r²SCAN+rVV10 with independent particles and G0W0's gap, where absorption reaches 1 per μm run on alpha-CsCl in Pm-3m, on the r2SCAN+rVV10 structure finished: calculated optical (excitonic) gap = 8.42 eV; vs measured: band gap 8.1 eV
G0W0 and the Wannier-Mott model, for the lowest exciton, which may be dark or indirect run on Tl₆SI₄ in P4/mnc, no. 128, geometry: r2SCAN-rVV10 (remark: with the binding by the Wannier–Mott model) finished: calculated optical (excitonic) gap = 2.56 eV; vs measured: band gap 2.04 eV
r²SCAN+rVV10 with independent particles and HSE06's gap, where absorption reaches 1 per μm run on K2AgVS4 in Fddd, on the r2SCAN+rVV10 structure (remark: by direct transitions alone, 0.12 eV above the indirect gap) finished: calculated optical (excitonic) gap = 2.44 eV
r²SCAN with independent particles and HSE06's gap, where absorption reaches 1 per μm run on 2-MnP₄ in P1̄, no. 2, geometry: r2SCAN (remark: by direct transitions alone, 0.39 eV above the indirect gap) finished: calculated optical (excitonic) gap = 1.93 eV; vs measured: MnP4 (monoclinic 8-layer (8L), C2/c): band gap 0.28 eV (single crystal, thermal gap, twice the resistivity activation energy, resistivity vs temperature)